DFT results

| Compound | Symmetry | Theory | Result |
|---|---|---|---|
| Tl3TaSe4 | I-43m, No. 217 | r²SCAN+rVV10 | mean on site force constant (Tl) 24 N/m; mean on site force constant (Ta) 373 N/m; mean on site force constant (Se) 105 N/m |
| Na3TlF7 | Cm, No. 8 | r²SCAN | net moment 0.1 μB per atom |